DFT-r2SCAN predicts that Sc3P2Se (P63/mmc, #194) has a nearest neighbours (Sc–P) of 2.59 Å and a nearest neighbours (Sc–Se) of 2.81 Å.
r2SCAN+rVV10 predicts that Rb2LiYCl6 (Fm-3m, #225) has a nearest neighbours (Li–Cl) of 2.52 Å, a nearest neighbours (Y–Cl) of 2.61 Å and a nearest neighbours (Rb–Cl) of 3.62 Å.
r2SCAN+rVV10 predicts that C5H8NO4Tl (P21, #4) has a nearest neighbours (N–H) of 1.03 Å, a nearest neighbours (C–H) of 1.09 Å, a nearest neighbours (C–O) of 1.25 Å and a nearest neighbours (Tl–O) of 2.60 Å.
DFT-r2SCAN predicts that RbUO2(NO3)3 (R-3c) has a nearest neighbours (N–O) of 1.21 Å, a nearest neighbours (U–O) of 1.77 Å and a nearest neighbours (Rb–O) of 2.95 Å.